{"compound": "orthorhombic Bi2 Nb1 O10 Ta1", "space_group": "Amm2, orthorhombic", "method": "SevenNet-0 (machine-learned potential)", "remark": "without LO-TO splitting", "ω_max(Γ) [cm⁻¹]": 808}
{"compound": "VAl8", "space_group": "I4/mmm", "method": "DFT (r2SCAN)", "V 3d contribution to N(EF) in states per eV per V atom": 1.27, "Al 3p contribution to N(EF) in states per eV per Al atom": 0.25}
{"compound": "rhombohedral Mo3 Ni1 Zr2", "space_group": "R-3m, rhombohedral", "method": "EAM (force field)", "remark": "doubtful: it relaxed to a cell whose proportions differ from the given one's by over 8%", "wavenumber of the lowest-lying optical phonon at the Brillouin zone centre (negative if imaginary) [cm⁻¹]": 64.14}
{"compound": "rhombohedral Cl6 H16 N5 O3 Rh1", "space_group": "R32, rhombohedral", "method": "r2SCAN+rVV10", "conduction-band effective mass parallel to the ab plane [m_0]": 1.2}